Computed values

| Formula | Space group | Functional | Result |
|---|---|---|---|
| Ba3Zn2Ga4 | P-6m2 | DFT-r2SCAN | modulus of elasticity in shear 19.9 GPa; Young modulus 51.0 GPa; negative ratio of transverse to axial strain 0.28; ρ 5.28 g/cm3; B 38.5 GPa; Ranganathan–Ostoja-Starzewski anisotropy index 0.25 |
| Zr2GeSi3 | C2221 | DFT-r2SCAN | modulus of elasticity in shear 99 GPa; Young modulus 238 GPa |
| CaMgS2 | #59 | DFT-r2SCAN | modulus of elasticity in shear 46 GPa; Young modulus 112 GPa |
| Ti2NbAlC | P4/mmm | DFT-r2SCAN | modulus of elasticity in shear 76.8 GPa; Young modulus 201 GPa; negative ratio of transverse to axial strain 0.31; ρ 5.09 g/cm3; B 175 GPa; Ranganathan–Ostoja-Starzewski anisotropy index 1.9 |
| CdZn2Se3 | #9 | r2SCAN+rVV10 | modulus of elasticity in shear 23 GPa; Young modulus 63 GPa |
| Ti2AuC | #63 | DFT-r2SCAN | modulus of elasticity in shear 68.0 GPa; Young modulus 181 GPa; negative ratio of transverse to axial strain 0.33; ρ 9.21 g/cm3; B 175 GPa; Ranganathan–Ostoja-Starzewski anisotropy index 1.6 |
| In4Bi3As | #215 | DFT-PBEsol | modulus of elasticity in shear 15 GPa; Young modulus 40 GPa |
| Y4PS3 | #139 | DFT-r2SCAN | modulus of elasticity in shear 57.3 GPa; Young modulus 143 GPa; negative ratio of transverse to axial strain 0.25; ρ 4.65 g/cm3; B 96.3 GPa; Ranganathan–Ostoja-Starzewski anisotropy index 1.2 |